Calculations on Co-1212 (Sr2YCu2CoO7) with r2SCAN+U yield a spontaneous electric polarisation (Ps) of 20.5 μC/cm2 and a ferroelectric switching barrier (upper bound) of 40.1 meV/atom.

With r2SCAN+U, we obtain for CaSc2VO6 [P1] a spontaneous electric polarisation (Ps) of 102 μC/cm2 and a ferroelectric switching barrier (upper bound) of 202 meV/atom.

With r2SCAN meta-GGA, we obtain for Pb3ZrTi2O9 [Cm] a spontaneous electric polarisation (Ps) of 93.0 μC/cm2, a ferroelectric switching barrier (upper bound) of 22.5 meV/atom, an upper bound to the double-well depth of the polar distortion of 22.5 meV/atom, an upper bound on the ideal switching field of 4.7 MV/cm and an energy difference ΔE (non-polar reference minus polar structure) of 22.5 meV/atom.

With r2SCAN+U, we obtain for CaV5O7 [P2_1/m] a spontaneous electric polarisation (Ps) of 0.0 μC/cm2.